| Crystal | Space group | Functional | Result |
|---|---|---|---|
| CaCuO2 | Cmmm | r2SCAN+U | per-atom electron population of the occupied Cu(3d) states 9.3; barycentre of the filled part of the Cu 3d band referenced to the valence band edge Ev -3.97 eV; per-atom electron population of the occupied O(2p) states 5.3; barycentre of the filled part of the O 2p band referenced to the valence band edge Ev -2.61 eV |
| In2IrLa6Rh | R-3 | DFT (r2SCAN) | per-atom electron population of the occupied Ir(5d) states 7.9; centre of gravity of the occupied Ir 5d states with respect to the Fermi energy -3.36 eV; per-atom electron population of the occupied In(5s) states 1.3; centre of gravity of the occupied In 5s states with respect to the Fermi energy -5.07 eV; per-atom electron population of the occupied In(5p) states 2.4; centre of gravity of the occupied In 5p states with respect to the Fermi energy -0.98 eV |
| BPd3Sr | Pm-3m | DFT (r2SCAN) | per-atom electron population of the occupied Pd(4d) states 9.4; centre of gravity of the occupied Pd 4d states with respect to the Fermi energy -3.43 eV; per-atom electron population of the occupied B(2p) states 2.6; centre of gravity of the occupied B 2p states with respect to the Fermi energy -4.09 eV |
| AlNi2Ti3 | Pmc21 | DFT (r2SCAN) | per-atom electron population of the occupied Ti(3d) states 3.0; centre of gravity of the occupied Ti 3d states with respect to the Fermi energy -1.89 eV; per-atom electron population of the occupied Ni(3d) states 8.8; centre of gravity of the occupied Ni 3d states with respect to the Fermi energy -2.65 eV; per-atom electron population of the occupied Al(3p) states 2.6; centre of gravity of the occupied Al 3p states with respect to the Fermi energy -3.35 eV |
| RbS4TlW | P21/m | r2SCAN+rVV10 | per-atom electron population of the occupied Rb(4p) states 6.0; barycentre of the filled part of the Rb 4p band referenced to the valence band edge Ev -9.65 eV; per-atom electron population of the occupied Tl(6s) states 1.9; barycentre of the filled part of the Tl 6s band referenced to the valence band edge Ev -3.63 eV; per-atom electron population of the occupied Tl(6p) states 0.8; per-atom electron population of the occupied W(5d) states 4.6 |
| La3Ge5 | Cmcm | DFT (r2SCAN) | per-atom electron population of the occupied La(5d) states 2.2; centre of gravity of the occupied La 5d states with respect to the Fermi energy -2.73 eV; per-atom electron population of the occupied La(4f) states 0.2; centre of gravity of the occupied La 4f states with respect to the Fermi energy -1.64 eV; per-atom electron population of the occupied Ge(4s) states 1.4; centre of gravity of the occupied Ge 4s states with respect to the Fermi energy -8.59 eV |
| As2Ba2MnO8 | P21/c | r2SCAN+U | per-atom electron population of the occupied As(4p) states 1.2; barycentre of the filled part of the As 4p band referenced to the valence band edge Ev -5.53 eV; per-atom electron population of the occupied O(2p) states 5.1; barycentre of the filled part of the O 2p band referenced to the valence band edge Ev -3.28 eV |
| NbO6ScYb2 | Fm-3m | DFT (r2SCAN) | per-atom electron population of the occupied Nb(4d) states 2.6; barycentre of the filled part of the Nb 4d band referenced to the valence band edge Ev -7.02 eV; per-atom electron population of the occupied O(2p) states 4.9; barycentre of the filled part of the O 2p band referenced to the valence band edge Ev -5.37 eV |
| GaMg2Si | P21/m | DFT (r2SCAN) | per-atom electron population of the occupied Ga(4s) states 1.4; centre of gravity of the occupied Ga 4s states with respect to the Fermi energy -6.85 eV; per-atom electron population of the occupied Ga(4p) states 3.1; centre of gravity of the occupied Ga 4p states with respect to the Fermi energy -3.32 eV; per-atom electron population of the occupied Si(3p) states 3.7; centre of gravity of the occupied Si 3p states with respect to the Fermi energy -3.39 eV |
| As2Ba4Te | I41/amd | r2SCAN+rVV10 | per-atom electron population of the occupied Ba(5p) states 6.0; barycentre of the filled part of the Ba 5p band referenced to the valence band edge Ev -13.44 eV; per-atom electron population of the occupied As(4s) states 1.8; barycentre of the filled part of the As 4s band referenced to the valence band edge Ev -8.80 eV; per-atom electron population of the occupied As(4p) states 5.0; barycentre of the filled part of the As 4p band referenced to the valence band edge Ev -0.87 eV |
| Br6K4Mn | R-3c | r2SCAN+U+rVV10 | per-atom electron population of the occupied K(3p) states 6.0; barycentre of the filled part of the K 3p band referenced to the valence band edge Ev -12.34 eV; per-atom electron population of the occupied Mn(3d) states 5.2; barycentre of the filled part of the Mn 3d band referenced to the valence band edge Ev -3.07 eV; per-atom electron population of the occupied Br(4p) states 5.7; barycentre of the filled part of the Br 4p band referenced to the valence band edge Ev -1.52 eV |
| AgIn3Y | I4mm | DFT (r2SCAN) | per-atom electron population of the occupied Y(4d) states 2.0; centre of gravity of the occupied Y 4d states with respect to the Fermi energy -2.06 eV; per-atom electron population of the occupied Ag(4d) states 9.7; centre of gravity of the occupied Ag 4d states with respect to the Fermi energy -5.75 eV; per-atom electron population of the occupied In(5s) states 1.1; centre of gravity of the occupied In 5s states with respect to the Fermi energy -6.16 eV |
| Bi3Sn | Pmmn | r2SCAN+rVV10 | per-atom electron population of the occupied Sn(5s) states 1.6; centre of gravity of the occupied Sn 5s states with respect to the Fermi energy -6.65 eV; per-atom electron population of the occupied Sn(5p) states 2.4; centre of gravity of the occupied Sn 5p states with respect to the Fermi energy -2.61 eV; per-atom electron population of the occupied Bi(6s) states 1.8; centre of gravity of the occupied Bi 6s states with respect to the Fermi energy -10.74 eV |
| CrFe4Ir | F-43m | DFT (r2SCAN) | per-atom electron population of the occupied Cr(3d) states 4.9; centre of gravity of the occupied Cr 3d states with respect to the Fermi energy -2.32 eV; per-atom electron population of the occupied Fe(3d) states 6.7; centre of gravity of the occupied Fe 3d states with respect to the Fermi energy -2.72 eV; per-atom electron population of the occupied Ir(5d) states 8.1; centre of gravity of the occupied Ir 5d states with respect to the Fermi energy -2.86 eV |
| AuBaInSr | Amm2 | DFT (r2SCAN) | per-atom electron population of the occupied In(5p) states 3.0; centre of gravity of the occupied In 5p states with respect to the Fermi energy -1.43 eV |
| YNi2CuGa4 | R-3m | DFT (r2SCAN) | per-atom electron population of the occupied Y(4d) states 2.1; centre of gravity of the occupied Y 4d states with respect to the Fermi energy -2.17 eV; per-atom electron population of the occupied Ni(3d) states 8.9; centre of gravity of the occupied Ni 3d states with respect to the Fermi energy -1.95 eV; per-atom electron population of the occupied Cu(3d) states 9.7; centre of gravity of the occupied Cu 3d states with respect to the Fermi energy -3.88 eV |
| TaZn3Ga3 | R-3m | DFT (r2SCAN) | per-atom electron population of the occupied Ta(5d) states 4.8; centre of gravity of the occupied Ta 5d states with respect to the Fermi energy -2.71 eV; per-atom electron population of the occupied Zn(3d) states 10; centre of gravity of the occupied Zn 3d states with respect to the Fermi energy -7.87 eV; per-atom electron population of the occupied Ga(4s) states 1.1; centre of gravity of the occupied Ga 4s states with respect to the Fermi energy -7.26 eV |
| C26H31NO3 | P1 | r2SCAN+rVV10 | per-atom electron population of the occupied N(2p) states 3.4; barycentre of the filled part of the N 2p band referenced to the valence band edge Ev -4.33 eV |
| Ge3Ir4La2Sc | P-4m2 | DFT (r2SCAN) | per-atom electron population of the occupied La(5d) states 2.1; centre of gravity of the occupied La 5d states with respect to the Fermi energy -2.82 eV; per-atom electron population of the occupied La(4f) states 0.2; centre of gravity of the occupied La 4f states with respect to the Fermi energy -2.10 eV; per-atom electron population of the occupied Sc(3d) states 1.8; centre of gravity of the occupied Sc 3d states with respect to the Fermi energy -2.51 eV |
| BaMnSb2 | I4/mmm | r2SCAN+rVV10 | per-atom electron population of the occupied Ba(5p) states 6.0; centre of gravity of the occupied Ba 5p states with respect to the Fermi energy -13.65 eV; per-atom electron population of the occupied Mn(3d) states 5.5; centre of gravity of the occupied Mn 3d states with respect to the Fermi energy -3.64 eV; per-atom electron population of the occupied Sb(5s) states 1.8; centre of gravity of the occupied Sb 5s states with respect to the Fermi energy -9.12 eV |
| AgAuCuZn | I-4m2 | DFT (r2SCAN) | per-atom electron population of the occupied Cu(3d) states 9.8; centre of gravity of the occupied Cu 3d states with respect to the Fermi energy -2.64 eV; per-atom electron population of the occupied Ag(4d) states 9.9; centre of gravity of the occupied Ag 4d states with respect to the Fermi energy -5.26 eV; per-atom electron population of the occupied Au(5d) states 9.8; centre of gravity of the occupied Au 5d states with respect to the Fermi energy -5.05 eV |
| Co2GaSc5 | I4/mcm | DFT (r2SCAN) | per-atom electron population of the occupied Sc(3d) states 1.8; centre of gravity of the occupied Sc 3d states with respect to the Fermi energy -1.59 eV; per-atom electron population of the occupied Co(3d) states 8.0; centre of gravity of the occupied Co 3d states with respect to the Fermi energy -1.80 eV; per-atom electron population of the occupied Ga(4s) states 1.3; centre of gravity of the occupied Ga 4s states with respect to the Fermi energy -6.47 eV |
| C17H13BF2N2O | P-1 | r2SCAN+rVV10 | per-atom electron population of the occupied C(2p) states 2.8; barycentre of the filled part of the C 2p band referenced to the valence band edge Ev -4.96 eV; per-atom electron population of the occupied H(1s) states 0.7; barycentre of the filled part of the H 1s band referenced to the valence band edge Ev -5.70 eV; per-atom electron population of the occupied B(2p) states 1.0; barycentre of the filled part of the B 2p band referenced to the valence band edge Ev -7.36 eV |
| LaPt2Zn9 | I41/amd | DFT (r2SCAN) | per-atom electron population of the occupied Zn(3d) states 10; centre of gravity of the occupied Zn 3d states with respect to the Fermi energy -7.47 eV |